tetragonal Ag2 Al1 Ga1 S4 [I-4, #82], p-type conduction by HSE06+SOC -> Seebeck coefficient at 600 K and a carrier concentration of 1e+18 cm⁻³ 770 uV/K, Seebeck coefficient at 600 K and a carrier concentration of 1e+19 cm⁻³ 572 uV/K, Seebeck coefficient at 600 K and a carrier concentration of 1e+20 cm⁻³ 375 uV/K, Seebeck coefficient at 600 K and a carrier concentration of 1e+21 cm⁻³ 185 uV/K
orthorhombic Al1 Cl1 O1 [Pmmn, #59], free carriers (electrons) by r2SCAN+SOC -> Seebeck coefficient at 600 K and a carrier concentration of 1e+18 cm⁻³ -466 uV/K, Seebeck coefficient at 600 K and a carrier concentration of 1e+19 cm⁻³ -271 uV/K, Seebeck coefficient at 600 K and a carrier concentration of 1e+20 cm⁻³ -105 uV/K